| formula | space group | method | isochoric heat capacity (50 K) [J/(mol K)] | isochoric heat capacity (100 K) [J/(mol K)] | isochoric heat capacity (200 K) [J/(mol K)] | isochoric heat capacity (298 K) [J/(mol K)] | isochoric heat capacity (600 K) [J/(mol K)] | isochoric heat capacity (1000 K) [J/(mol K)] |
|---|---|---|---|---|---|---|---|---|
| MnSrF₅ | C2/c | r2SCAN+U | 37.1 | 81.9 | 129.5 | 149.8 | 167.3 | 172.2 |
| Ba(SCN)Cl·H₂O | Pnma | r2SCAN+rVV10 | 45.6 | 88.0 | 125.6 | 142.4 | 163.2 | 175.2 |
| SnGaSr | P6₃/mmc | r2SCAN meta-GGA | 34.5 | 58.5 | 69.9 | 72.6 | 74.4 | 74.7 |
| Sr₂GeO₄ (strontium orthogermanate) | I4/mmm | r2SCAN meta-GGA | 20.3 | 62.3 | 116.2 | 141.4 | 164.5 | 170.8 |
| SmRu2 | P63/mmc | r2SCAN meta-GGA | 30.6 | 56.7 | 69.6 | 72.3 | 74.1 | 74.7 |
| Co₃NiF₈ | P1 | r2SCAN+U | 52 | 132 | 222 | 257 | 288 | 295 |
| Zr6Co23 | Fm-3m | r2SCAN meta-GGA | 125 | 392 | 609 | 667 | 708 | 719 |
| Ca3Te2S | P-3m1 | r2SCAN+rVV10 | 49.2 | 102.6 | 135.0 | 142.8 | 147.6 | 148.8 |
| AgScCr₂O₈·2H₂O | P1̄ | r2SCAN meta-GGA | 70 | 142 | 238 | 292 | 367 | 401 |
| SnAl₂Ga₃La₃O₁₄ | P321 | r2SCAN meta-GGA | 80 | 191 | 343 | 430 | 527 | 557 |
| CaMn₃O₁₃P₃ | P2₁/m | r2SCAN+U | 46 | 132 | 258 | 332 | 436 | 472 |
| MnLa₂O₆ | C2/c | r2SCAN+U | 36.9 | 88.2 | 148.5 | 176.4 | 207.9 | 217.8 |
| Tl₆TeO₁₂ | R3̄ | r2SCAN meta-GGA | 101 | 198 | 323 | 388 | 448 | 464 |
| MnAlCr4S8 | F-43m | r2SCAN meta-GGA | 45 | 147 | 267 | 308 | 337 | 346 |
| BaNi(SeO3)2 | C2/c | r2SCAN+U | 54 | 106 | 162 | 193 | 230 | 242 |
| C5H6LiN3O3 | P21/c | r2SCAN+rVV10 | 34 | 76 | 140 | 193 | 299 | 362 |